DFT results

rock salt barium polonide; HSE06; net magnetic moment per f.u.: 0.00 Bohr magnetons
beta-tantalum hemihydride; r2SCAN; net magnetic moment per f.u.: 0.00 Bohr magnetons
tetragonal rubidium iodide (space group No. 140); PBE; net magnetic moment per f.u.: 0.00 Bohr magnetons
cubic Ti3Pd2CdO (space group No. 227); r2SCAN; net magnetic moment per f.u.: 0.00 Bohr magnetons
monoclinic Li4NiMn3(PO4)4 (space group No. 6); r2SCAN+U; net magnetic moment per f.u.: 3.00 Bohr magnetons
orthorhombic KCuO (space group No. 63); HSE06; net magnetic moment per f.u.: 0.00 Bohr magnetons
ScNi5 (space group F-43m); r2SCAN; net magnetic moment per f.u.: 2.27 Bohr magnetons
tetragonal Sc2PtAl (space group No. 123); r2SCAN; net magnetic moment per f.u.: 0.00 Bohr magnetons
rhombohedral Co3Ga3O8 (space group No. 166); r2SCAN; net magnetic moment per f.u.: 0.00 Bohr magnetons
orthorhombic bismuth trioxide (space group No. 60); r2SCANh; net magnetic moment per f.u.: 0.00 Bohr magnetons
orthorhombic TiRu3O8 (space group No. 71); r2SCAN (remark: the magnetic order is undecided); net magnetic moment per f.u.: 0.00 Bohr magnetons
monoclinic KYSiS4 (space group No. 4); r2SCAN; net magnetic moment per f.u.: 0.00 Bohr magnetons
tetragonal Fe2Al2Si3 (space group No. 86); r2SCAN; net magnetic moment per f.u.: 0.00 Bohr magnetons
tetragonal zirconium oxide (space group No. 137); r2SCAN; net magnetic moment per f.u.: 0.00 Bohr magnetons
cubic Sr4YTi3O12 (space group No. 229); r2SCAN; net magnetic moment per f.u.: 1.0 Bohr magnetons
orthorhombic Mn2AlO5 (space group No. 63); r2SCAN (remark: another spin order may be lower); net magnetic moment per f.u.: 7.00 Bohr magnetons
Fe2PtAgNi4 (space group P4/mmm); mBEEF (remark: another spin order may be lower); net magnetic moment per f.u.: 9.85 Bohr magnetons
rhombohedral Nb2CN (space group No. 166); r2SCAN; net magnetic moment per f.u.: 0.00 Bohr magnetons
orthorhombic CaIrSn (space group No. 62); r2SCAN; net magnetic moment per f.u.: 0.00 Bohr magnetons
KSn(SO4)F (space group P-1); r2SCAN+rVV10; net magnetic moment per f.u.: 0.00 Bohr magnetons
trigonal PdBrF (space group No. 156); r2SCAN+rVV10; net magnetic moment per f.u.: 0.00 Bohr magnetons
tetragonal Cu2InMnSe4 (space group No. 121); LDA; net magnetic moment per f.u.: 4.0 Bohr magnetons
SnI2Cl4 (space group Pca21); r2SCAN+rVV10; net magnetic moment per f.u.: 0.00 Bohr magnetons
monoclinic Mg2Ge2SbP3 (space group No. 5); r2SCAN; net magnetic moment per f.u.: 0.00 Bohr magnetons
LuVO3 perovskite; r2SCAN; net magnetic moment per f.u.: 2.0 Bohr magnetons
Ca3Ag4Al7 (space group C2/m); r2SCAN; net magnetic moment per f.u.: 0.00 Bohr magnetons
tetragonal CrNi2PtN (space group No. 123); LDA (remark: another spin order may be lower); net magnetic moment per f.u.: 2.08 Bohr magnetons
monoclinic gallium iron oxide (space group No. 12); HSE06; net magnetic moment per f.u.: 0.00 Bohr magnetons
rhombohedral Ni7Pb4As6 (space group No. 166); r2SCAN; net magnetic moment per f.u.: 0.00 Bohr magnetons
tetragonal Tl2SeS (space group No. 127); r2SCAN+rVV10; net magnetic moment per f.u.: 0.00 Bohr magnetons
LaPtH (space group P-6m2); r2SCAN+rVV10; net magnetic moment per f.u.: 0.00 Bohr magnetons
orthorhombic MgMnF4 (space group No. 65); RPBE; net magnetic moment per f.u.: 5.00 Bohr magnetons